DFT results

formula; symmetry; theory; result
ScZr2Ni9; R-3m, No. 166; r2SCAN; "unit cell volume (hexagonal axes) 469.1 Å³; number of atoms in the cell 36"
NdTaO4; P2_1/c, No. 14; r2SCAN; "volume of the conventional unit cell 318.0 Å³; number of atoms in the cell 24"
CsTe2O6; Fd-3m, No. 227; MACE-MPA-0 (machine-learned potential); unit-cell volume (72 atoms) 1179 Å³
SbInO3; Pna2_1, No. 33; r²SCAN+D3(BJ)-ATM; "unit-cell volume 273.8 Å³; number of formula units Z 4"
CeOs4P12; Im-3; revPBE; unit-cell volume (34 atoms) 540.6 Å³
BaZnBiSb; I4/mmm, No. 139; r2SCAN; unit cell volume (Z = 4) 503.1 Å³
K2VF6; C2/m; r²SCAN+U; "volume of the unit cell 255.1 Å³; number of formula units Z 2; volume per atom 14.17 Å³"
CaPt2Zn2; I4/mmm, No. 139; r2SCAN; volume of the unit cell (10 atoms) 185.9 Å³
Cu2ZnTiTe4; Pmn21; r2SCAN; "cell volume 441.3 Å³; number of formula units Z 2; volume per atom 27.58 Å³"
ZrSn2S5Se; P3m1, No. 156; optB88-vdW; "unit cell volume 213.0 Å³; number of formula units Z 1"
Mg2TlZn; F-43m; PET-MAD-S 1.6 (machine-learned potential); cell volume V (Z = 4) 342.9 Å³
La2S3; R-3, No. 148; HSE06; "unit-cell volume (hexagonal axes) 944.1 Å³; number of formula units Z 6"
Ca3CO; Pm-3m; LDA; "volume of the conventional unit cell 86.42 Å³; number of atoms in the cell 5; volume per atom 17.28 Å³"
Lu2Fe3Co4B3; P6/mmm, No. 191; r2SCAN; "unit cell volume 276.5 Å³; number of atoms in the cell 24"
Sr2Ni; Pnma, No. 62; r²SCAN+rVV10; "unit cell volume 435.7 Å³; number of formula units Z 4; volume per atom 36.31 Å³"
NbReSi; P-62m, No. 189; MACE-MPA-0 (machine-learned potential); cell volume V (9 atoms) 134.8 Å³
Na3H2F; Immm; PBEsol; "cell volume V (Z = 2) 158.7 Å³; volume per atom 13.23 Å³"
CsLiWO4; F-43m, No. 216; r2SCAN; "unit cell volume 601.4 Å³; number of atoms in the cell 28"
PtRhAl2; I-4m2, No. 119; vdW-DF; "cell volume V 120.4 Å³; number of formula units Z 2; volume per atom 15.05 Å³"
RbIF2; P63/mmc; PBEsol; unit cell volume (8 atoms) 228.8 Å³
SrAg2S2; I4_1/amd, No. 141; HSE06; "conventional cell volume 486.1 Å³; number of atoms in the cell 20"
BaSrLa2CoTe2O12; R3, No. 146; MACE-MPA-0 (machine-learned potential); volume of the unit cell (hexagonal axes, 57 atoms) 789.4 Å³
Tl2GeS; I-42d, No. 122; PBEsol+D3(BJ); "unit-cell volume 460.8 Å³; number of formula units Z 4"
MgBe2Ta6O11; P-3m1, No. 164; r2SCAN; "cell volume 215.0 Å³; number of formula units Z 1; volume per atom 10.75 Å³"